Within rev-vdW-DF2, SeBr$_3$ (space group Cm) is found to have a cell volume V of 494.4 Å³, a number of atoms in the cell of 16 and a volume per atom of 30.90 Å³.
Within r2SCAN, safflorite (cobalt diarsenide) (space group Pnnm) is found to have a conventional cell volume (6 atoms) of 91.93 Å³.
Within r2SCAN, MoZrSi$_2$ (space group P2$_1$/m) is found to have a volume of the conventional unit cell of 126.6 Å³, a number of atoms in the cell of 8 and a volume per atom of 15.82 Å³.
Ta4Pt5Pd (space group P4/mmm) was studied in HSE06, where its unit-cell volume equals 158.7 Å³ and its number of formula units Z equals 1.